Simulation summary

trigonal Zr4Sn2CN (P-3m1, no. 164)
functional: PET-OMAD-S (machine-learned potential)
conventional cell volume: 137.6 Å³
number of formula units Z: 1

Cs2ZrCl6 (Fm-3m)
functional: DFT-PBEsol
cell volume: 1103 Å³
number of atoms in the cell: 36

monoclinic NaPbVO5 (C2/c, no. 15)
functional: DFT-r2SCAN
unit cell volume: 448.3 Å³
number of atoms in the cell: 32
volume per atom: 14.01 Å³

orthorhombic YSe2 (Immm, no. 71)
functional: r2SCAN+rVV10
conventional cell volume (12 atoms): 304.2 Å³

orthorhombic NdAgPo2 (P212121, no. 19)
functional: DFT-r2SCAN
cell volume (16 atoms): 540.5 Å³

RbOsO3 (P-6m2)
functional: DFT-r2SCAN
volume of the conventional unit cell: 166.9 Å³
number of atoms in the cell: 10

monoclinic Sn2SbO6 (C2/c, no. 15)
functional: r2SCAN+rVV10
unit cell volume (Z = 8): 889.9 Å³

monoclinic Rb2SrNpO4 (P2/m, no. 10)
functional: DFT-r2SCAN
cell volume: 149.4 Å³
number of atoms in the cell: 8

FeCo2In4 (I4/mmm)
functional: DFT-PBEsol
remark: doubtful
cell volume: 232.9 Å³
number of atoms in the cell: 14

rhombohedral ScBiFe2O6 (R3, no. 146)
functional: DFT-PBEsol
conventional cell volume (hexagonal axes, 30 atoms): 341.5 Å³

Ge3SiTe6 (R3)
functional: r2SCAN+rVV10
unit-cell volume (hexagonal axes): 1005 Å³
number of atoms in the cell: 30
volume per atom: 33.50 Å³

trigonal Cu2Ga3 (P-3m1, no. 164)
functional: r2SCAN-L
volume of the unit cell (Z = 1): 76.37 Å³

cubic Ba2TiSnO6 (Fm-3m, no. 225)
functional: MACE-MPA-0 (machine-learned potential)
cell volume: 550.7 Å³
number of atoms in the cell: 40

tetragonal ordered Cd0.2Zn0.8Se (I-4m2, no. 119)
functional: DFT-HSE06
unit cell volume: 485.4 Å³
number of atoms in the cell: 20

tetragonal W2CuNiAl8 (P4/mmm, no. 123)
functional: SevenNet-l3i5 (machine-learned potential)
conventional cell volume (Z = 1): 212.1 Å³

trigonal In2AlN2Sb (P3m1, no. 156)
functional: r2SCAN+SOC
cell volume: 229.3 Å³
number of atoms in the cell: 12

rhombohedral LiNO3 (R-3c, no. 167)
functional: SevenNet-0+D3(BJ) (machine-learned potential)
volume of the unit cell (hexagonal axes, 30 atoms): 289.1 Å³

monoclinic Sr4Mg2Sb3As (Cm, no. 8)
functional: PET-OMat-S (machine-learned potential)
unit-cell volume: 668.9 Å³
number of formula units Z: 2

monoclinic B6N5As (Cm, no. 8)
functional: PBE+D3
cell volume V (24 atoms): 283.8 Å³

orthorhombic TiNi2Cu (Pmmn, no. 59)
functional: DFT-r2SCAN
unit cell volume (8 atoms): 94.40 Å³

orthorhombic In2GaAl2Sb5 (Imm2, no. 44)
functional: PET-OMat-S (machine-learned potential)
unit cell volume: 650.7 Å³
number of formula units Z: 2

tetragonal Hf8Si (I4/mmm, no. 139)
functional: DFT-PBEsol
conventional cell volume (Z = 2): 364.5 Å³

tetragonal RbBa4F10 (I4/mmm, no. 139)
functional: DFT-r2SCAN
cell volume (Z = 2): 614.7 Å³

orthorhombic HfSbTe (Immm, no. 71)
functional: r2SCAN+rVV10
unit cell volume: 300.7 Å³
number of atoms in the cell: 12